* scheelite-type silver pertechnetate: SevenNet-0 (machine-learned potential) unit cell volume 351.3 Å³, number of atoms in the cell 24, volume per atom 14.64 Å³
* Pb$_{2}$Sn$_{2}$S$_{3}$Te (space group Amm2): vdW-DF3-opt2 unit cell volume 426.5 Å³, number of formula units Z 2